Calculated properties

Formula & Space group & System & Theory & Remark & Result \\
\hline
AlAs & - & vanadium on the aluminum site & r²SCAN with HSE06 band edges & - & emission width at 300 K (hole capture at charge -1) 0.24 eV \\
BeCdS$_2$ & Pna2$_1$ & Li$_{\mathrm{Be}}$ defect & r²SCAN with HSE06 band edges & - & emission width at 300 K (electron capture at charge 0) 0.46 eV \\
ordered CaZr$_{0.5}$Ti$_{0.5}$SiO$_5$ & P-1 & La$_{\mathrm{Ca}}$ defect & r²SCAN with HSE06 band edges & further charges may be stable & emission width at 300 K (hole capture at charge 0) 0.70 eV \\
BiAgF$_4$ & P4/mmm & S$_{\mathrm{F}}$ defect & r²SCAN with HSE06 band edges & - & emission width at 300 K (electron capture at charge 0) 0.59 eV \\
Ga$_2$SrAs$_2$O$_7$ & R32 & Er$_{\mathrm{Sr}}$ defect & r²SCAN with HSE06 band edges & The perfect crystal gains by a distortion that a defect or a carrier set off in another calculation, so it is probably unstable at 0 K, and these numbers are for the undistorted form & emission width at 300 K (hole capture at charge 0) 0.84 eV \\
MgHgSi2P4 & I-4 & Si on Mg's site & r²SCAN with HSE06 band edges & - & emission width at 300 K (hole capture at charge +1) 0.34 eV \\
Ge$_2$SiS$_4$ & P2$_1$/c & As$_{\mathrm{Ge}}$ defect, 4e (0.03, 0.17, 0.28) & r²SCAN+rVV10 with HSE06 band edges & further charges may be stable & emission width at 300 K (hole capture at charge -1) 0.47 eV \\
double perovskite PtMgLa$_2$O$_6$ & - & Ca$_{\mathrm{La}}$ defect & r²SCAN with HSE06 band edges & further charges may be stable & emission width at 300 K (electron capture at charge 0) 0.52 eV \\
rhombohedral AlF$_3$ & - & Be$_{\mathrm{Al}}$ defect & HSE06 & further charges may be stable & emission width at 300 K (electron capture at charge 0) 1.13 eV \\
pyrochlore Y2Ge2O7 & Fd-3m & Fe on Y's site & r²SCAN with HSE06 band edges & - & emission width at 300 K (hole capture at charge -1) 0.61 eV \\
monazite-type SrSeO$_4$ & - & H$_{\mathrm{i}}$ defect & r²SCAN with HSE06 band edges & - & emission width at 300 K (hole capture at charge 0) 0.85 eV \\
B1 YN & - & C$_{\mathrm{N}}$ defect & r²SCAN with HSE06 band edges & - & emission width at 300 K (hole capture at charge -1) 0.36 eV \\
Cd$_2$K$_3$SbO$_6$ & C2/m & W$_{\mathrm{Sb}}$ defect & r²SCAN with HSE06 band edges & further charges may be stable & emission width at 300 K (hole capture at charge 0) 0.58 eV \\
ordered In$_{0.25}$Al$_{0.75}$As & P-43m & V$_{\mathrm{As}}$ defect & r²SCAN with HSE06 band edges & - & emission width at 300 K (hole capture at charge 0) 0.34 eV \\
kesterite SnZnCu$_2$Se$_4$ & - & Sb$_{\mathrm{Sn}}$ defect & HSE06 & - & emission width at 300 K (hole capture at charge 0) 0.26 eV \\
HfMo2O8 & P-31c & interstitial Mo & r²SCAN+rVV10 with HSE06 band edges & - & emission width at 300 K (electron capture at charge +4) 0.55 eV \\
Sr$_2$Si$_2$Se$_5$ & P2$_1$/c & Sb$_{\mathrm{Se}}$ defect, 4e (0.09, 0.08, 0.94) & r²SCAN+rVV10 with HSE06 band edges & - & emission width at 300 K (electron capture at charge 0) 0.36 eV \\
fergusonite NbLaO$_4$ & - & Ti$_{\mathrm{Nb}}$ defect & r²SCAN with HSE06 band edges & - & emission width at 300 K (electron capture at charge 0) 0.65 eV \\
C$_{22}$H$_{14}$ & P2$_1$ & B$_{\mathrm{C}}$ defect, Wyckoff site 2a, x = 0.18, y = 0.66, z = 0.23 & r²SCAN+rVV10 with HSE06 band edges & - & emission width at 300 K (electron capture at charge 0) 0.29 eV \\
Cu3P4S3Br3 & Pnma & S vacancy, site 4c at 0.44 0.25 0.38 & r²SCAN with HSE06 band edges & - & emission width at 300 K (hole capture at charge -1) 0.43 eV \\
KBi4F13 & I-4 & O on F's site, site 2c at 0 0.5 0.25 & r²SCAN with HSE06 band edges & further charges may be stable & emission width at 300 K (electron capture at charge 0) 0.71 eV \\
Ga$_2$MgSiAs$_4$ & I-42m & V$_{\mathrm{Ga}}$ defect & r²SCAN with HSE06 band edges & further charges may be stable & emission width at 300 K (hole capture at charge 0) 0.37 eV \\
BeK$_4$P$_2$ & R-3m & V$_{\mathrm{Be}}$ defect & r²SCAN+rVV10 with HSE06 band edges & - & emission width at 300 K (hole capture at charge 0) 0.42 eV \\
3C-SiC & - & Mo$_{\mathrm{Si}}$ defect & HSE06 & - & emission width at 300 K (hole capture at charge 0) 0.41 eV \\